Simulation summary

Compound & Space group & Case & Method & DOS near E$_F$ (about ±0.4 eV) [states/eV per atom] \\
\hline
C1 Hf1 W1 & P31m & Nb-for-W substitution (Nb$_{W}$), with 11.1% niobium & DFT (r2SCAN) & 0.462 \\